| formula | symmetry | theory | result |
|---|---|---|---|
| tetragonal Co3Pt | I4/mmm, No. 139 | hybrid DFT (HSE06) | density of states within about 0.4 eV of the Fermi level 0.420 states/eV per atom; spin polarisation near the Fermi level -54.26 %; largest spin moment on one atom 2.170 μB |
| monoclinic Ce(AsO4)Cl | C2/m, No. 12 | DFT (r2SCAN) | mean Bader charge (Ce) 2.49 e; mean Bader charge (As) 2.89 e; mean Bader charge (O) -1.19 e; mean Bader charge (Cl) -0.59 e |